With r²SCAN, we obtain for Mg4ReN5 [I4, tetragonal] an electron density-of-states effective mass of 4.2 mₑ, a conduction band effective density of states Nc at 300 K of 2.2e+20 cm⁻³, an energy separation to the next conduction band of 0.69 eV, a hole eff. mass of 1.9 mₑ, an effective hole mass for density of states calculations of 5.0 mₑ and a Nv at 300 K of 2.8e+20 cm⁻³.
Calculations on BiGaTe3 [P2_1/m, monoclinic] with r²SCAN+rVV10 yield an electron density-of-states effective mass of 0.45 mₑ, a conduction band effective density of states Nc at 300 K of 7.5e+18 cm⁻³, an energy separation to the next conduction band of 0.38 eV, a hole eff. mass of 0.65 mₑ, an effective hole mass for density of states calculations of 1.8 mₑ and a Nv at 300 K of 6e+19 cm⁻³.